First-principles data

## V$_{5}$CoPb$_{2}$ (space group P$\bar{4}$m2)
DFT-PBEsol results
unit cell volume: 118.7 Å³
number of formula units Z: 1
volume per atom: 14.84 Å³

## alpha-YAl$_{3}$
DFT-HSE06 results
unit cell volume: 157.3 Å³
number of formula units Z: 2
volume per atom: 19.66 Å³